r²SCAN gives intermetallic CsNa3Hg (P2_1/m) a ratio of absorption cross-section to particle volume for a small sphere suspended in water at wavelengths of 400 to 700 nm of 100 μm²/μm³ and a ratio of absorption cross-section to particle volume for a small sphere suspended in water at wavelengths of 700 to 1350 nm of 8.0 μm²/μm³.